First-principles data

AlHf2O3 in P-1, triclinic / r²SCAN / cell volume per atom: 13.3 Å3/atom
FeIr2MnOs in I4mm, tetragonal / r²SCAN / magnetization M: 0.00 μB per atom